Computed values

| compound | space group | method | remark | result |
|---|---|---|---|---|
| HgZnSSe | P3m1 | DFT-r2SCAN | without LO-TO splitting | highest-frequency Γ mode without LO–TO splitting 273 cm^-1 |
| CsEu2Cl5 | I4/mcm | r2SCAN+rVV10 | - | on-site magnetic moment m_Eu 6.86 Bohr magnetons |
| Hf3GaN | Cmcm | DFT-r2SCAN | - | elastic shear modulus 105 GPa; elastic modulus (E) 261 GPa |
| Mg2CdZnO4 | R-3m | DFT (LDA) | doubtful | reciprocal of the direction-averaged inverse hole effective mass 1.057 m_0 |